Computed values

r2SCAN gives AlGa3H12 (space group R-3m) a cell volume V (hexagonal axes, 48 atoms) of 585.3 Å³.
PET-OMat-S (machine-learned potential) gives CoGe₃Pt₂Ti₃ (space group R32, no. 155) a cell volume V (hexagonal axes, 27 atoms) of 403.8 Å³ and a volume per atom of 14.96 Å³.
r2SCAN predicts that Ba₂OPSbZn₂ (space group P1, no. 1) has a cell volume V (7 atoms) of 167.2 Å³.
r2SCAN predicts that chopinite Mg₃O₈P₂ (space group P2₁/c, no. 14) has a cell volume V of 276.4 Å³, a number of atoms in the cell of 26 and a volume per atom of 10.63 Å³.
r2SCAN+rVV10 gives Al₃O₂Sc₉ (space group P3̄m1, no. 164) a cell volume V of 254.1 Å³ and a number of formula units Z of 1.
LDA gives B2 YZn a cell volume V (2 atoms) of 41.93 Å³ and a volume per atom of 20.96 Å³.
r2SCAN predicts that Cu₂HfSSeTe (space group C2/m, no. 12) has a cell volume V (24 atoms) of 548.9 Å³ and a volume per atom of 22.87 Å³.
HSE06 gives LuO₃Sc (space group Pnma, no. 62) a cell volume V of 238.7 Å³ and a number of atoms in the cell of 20.
r2SCAN gives LiAg(SO4)2 (space group P21/c) a cell volume V of 298.3 Å³ and a number of atoms in the cell of 24.
PET-OMat-S (machine-learned potential) gives C₅GeSi₄ (space group P3m1, no. 156) a cell volume V of 108.1 Å³ and a number of formula units Z of 1.
PET-OMat-S (machine-learned potential) gives AlAsLaP (space group Cm, no. 8) a cell volume V of 420.8 Å³ and a number of formula units Z of 4.
r2SCAN predicts that AuCu3-type Bi₃La has a cell volume V (4 atoms) of 125.6 Å³ and a volume per atom of 31.39 Å³.
r2SCAN gives Al₃MnTa₂ (space group R3̄m, no. 166) a cell volume V (hexagonal axes) of 274.0 Å³ and a number of formula units Z of 3.
r2SCAN gives CoGaNiZr (space group Imm2, no. 44) (remark: doubtful) a cell volume V (8 atoms) of 112.6 Å³.
CHGNet 0.3.0 (machine-learned potential) predicts that CuAu-ordered InGaSb2 (space group P-4m2) has a cell volume V of 132.9 Å³ and a number of formula units Z of 1.
r2SCAN+rVV10 predicts that CsPmTe₂ (space group R3̄m, no. 166) has a cell volume V (hexagonal axes) of 488.8 Å³, a number of formula units Z of 3 and a volume per atom of 40.73 Å³.
HSE06 gives LiNbO₆Sc₂ (space group P2₁/c, no. 14) a cell volume V (Z = 2) of 220.6 Å³.
PBE gives As₂LiSr₄Te (space group I4/mcm, no. 140) a cell volume V of 1044 Å³ and a number of formula units Z of 4.
SevenNet-l3i5 (machine-learned potential) gives CdPd₂Sc (space group Fm3̄m, no. 225) a cell volume V (Z = 4) of 284.8 Å³.
PBEsol predicts that zinc-blende InSb (space group F-43m) has a cell volume V of 277.6 Å³ and a number of formula units Z of 4.
r2SCAN+rVV10 gives Sr3NBi (space group P63/mmc) a cell volume V of 292.6 Å³, a number of atoms in the cell of 10 and a volume per atom of 29.26 Å³.
TPSS predicts that AlC₂Nb (space group P4/mmm, no. 123) has a cell volume V of 42.39 Å³ and a number of formula units Z of 1.
rev-vdW-DF2 gives SnTe2 (space group P63mc) a cell volume V of 188.5 Å³ and a number of formula units Z of 2.
PBE predicts that O₅Ta₂ (space group Cmmm, no. 65) has a cell volume V (Z = 2) of 197.8 Å³.
r2SCAN gives AgInS₄Zn₂ (space group I4̄2m, no. 121) a cell volume V of 350.9 Å³, a number of atoms in the cell of 16 and a volume per atom of 21.93 Å³.
vdW-DF2 predicts that Br₂COS (space group P2₁/c, no. 14) has a cell volume V (20 atoms) of 499.1 Å³.
r2SCAN gives Y3Co4Al12 (space group P63/mmc) a cell volume V of 591.7 Å³, a number of formula units Z of 2 and a volume per atom of 15.57 Å³.
PET-OMat-S (machine-learned potential) predicts that Hg₂SSe (space group P3m1, no. 156) has a cell volume V of 115.7 Å³, a number of formula units Z of 1 and a volume per atom of 28.91 Å³.
PET-OMAD-S (machine-learned potential) predicts that Ge₇Pb (space group P3m1, no. 156) has a cell volume V (8 atoms) of 199.1 Å³.
r2SCAN predicts that Ge₃La₄ (space group I4̄3d, no. 220) has a cell volume V of 828.8 Å³ and a number of atoms in the cell of 28.
LDA predicts that In2AlAs3 (space group P-3m1) has a cell volume V (6 atoms) of 124.5 Å³ and a volume per atom of 20.75 Å³.
HSE06 predicts that CuGe₇O₃₂V₈ (space group Cm, no. 8) has a cell volume V of 918.7 Å³, a number of formula units Z of 2 and a volume per atom of 9.570 Å³.